Simulation summary

* rhombohedral Ga3BP4 (R3m, #160): GGA-PBEsol lowest optical phonon at the zone centre (negative if imaginary) 67.98 cm⁻¹